NaSrRhF6 (P312) (+2.4% biaxial strain in the (0001) plane) was studied in DFT-HSE06 (remark: doubtful), where its average electron effective mass equals 4.32 m0.
C10Br8N2 (P21/c) (at 3 GPa) was studied in r²SCAN+D3(BJ), where its average electron effective mass equals 1.66 m0.
Within DFT (LDA), SrAl₂C₂ (P3̄m1) is found to have an average electron effective mass of 0.35 m0.
Within HSE06 with spin-orbit coupling where it matters, over all directions, CaIn2P2 (P63/mmc) is found to have an average electron effective mass of 0.28 m0.
WTe₂ (P6̄m2) was studied in r²SCAN+rVV10 (remark: doubtful), where its average electron effective mass equals 0.45 m0.
Within DFT-PBEsol, chalcopyrite CdSiAs₂ (-2% uniaxial strain along [001]) is found to have an average electron effective mass of 0.05 m0.
ZrVO₂Cl₂ (Pmm2) was studied in r²SCAN+U+rVV10, where its average electron effective mass equals 5.40 m0.
InGa₃Se₃S (Pm) was studied in r²SCAN+D4, where its average electron effective mass equals 0.17 m0.
Cs₄AuSF (I4mm) was studied in r²SCAN+rVV10, where its average electron effective mass equals 0.83 m0.
Within DFT-r2SCAN, SnO(SO₄) (C2/c) is found to have an average electron effective mass of 0.63 m0.
Sr₃SeO₆ (R3̄) was studied in DFT-r2SCAN, where its average electron effective mass equals 0.56 m0.
Within DFT-PBEsol, K₂PbF₂Cl₂ (I4/mmm) is found to have an average electron effective mass of 0.58 m0.